GaCs2H4F (space group #123) / DFT-LDA / computed band-gap energy 0.61 eV
Au2In2Bi (space group Cmc21), (100) surface, 8.6 Å film / r2SCAN+SOC / computed band-gap energy 0.00 eV
V12MoAl3 (space group Pmmm) / r2SCAN meta-GGA / computed band-gap energy 0.00 eV
Ag4Cd2SiGeS8 (space group Pm), +2% biaxial strain in the (001) plane / GLLB-SC / computed band-gap energy 2.03 eV
A15 Mo3Ge (space group #223) / HSE06 hybrid DFT / computed band-gap energy 0.00 eV [experiment: band gap = 0 eV (A15, a metal, no gap)]
CsTlMoCl6 (space group P312) / HSE06 hybrid DFT / computed band-gap energy 1.22 eV
Ga2CoNa2O6 (space group #12) / HSE06 hybrid DFT / computed band-gap energy 3.11 eV
Ti2S3 (space group R-3) / HSE06 hybrid DFT / computed band-gap energy 0.00 eV
MgSnO3 (magnesium metastannate) (space group #11), -1.5% biaxial strain in the (001) plane / SOGGA11-X / computed band-gap energy 5.21 eV [experiment: MgSnO3 (phase not stated): optical gap = 3.38 eV (film, direct allowed, spray-deposited from 1:1 Mg:Sn solution, annealed at 500 C, Tauc plot)]
MoIr2 (space group C2/c) / r2SCAN meta-GGA / computed band-gap energy 0.00 eV
Eu2Cs5F13 (space group #12) / HSE06 hybrid DFT / computed band-gap energy 0.59 eV
NaAlF4 (sodium tetrafluoroaluminate) (space group #63) / HSE06 hybrid DFT / computed band-gap energy 9.19 eV
ordered LaAl0.5Ga0.5 (space group #5) / r2SCAN meta-GGA / computed band-gap energy 0.00 eV
ordered Ge0.75Si0.25 (space group #156) / HSE06 hybrid DFT / computed band-gap energy 0.72 eV
BiSnAuAg4Sb (space group #24) / DFT (PBEsol) / computed band-gap energy 0.00 eV
C16H22Br6F2Sb2Sn (space group P-1) / optB86b-vdW / computed band-gap energy 1.56 eV
ordered PbZr0.75Ti0.25O3 (space group #8) / HSE06 hybrid DFT / computed band-gap energy 3.98 eV
perovskite barium stannate / an optimally tuned hybrid with spin-orbit coupling / computed band-gap energy 3.12 eV [experiment: band gap = 3.1 eV (perovskite)]
Ba2SrUO6 (space group Fm-3m) / DFT (PBEsol) / computed band-gap energy 2.31 eV
Ca2MoO5 (space group C2), -0.75% biaxial strain in the (001) plane / mTASK / computed band-gap energy 4.04 eV
Na3NpSn2Se6 (space group C2/m) / HSE06 hybrid DFT / computed band-gap energy 0.00 eV
AlBeNa3Si2O8 (space group #18) / GW (G₀W₀@r2SCAN) / computed band-gap energy 8.04 eV
ordered Mg0.375Cd0.125Zn0.5Se (space group #156) / SCAN+rVV10 / computed band-gap energy 1.50 eV
ScKO2 (space group #160) / RS-DDH / computed band-gap energy 6.41 eV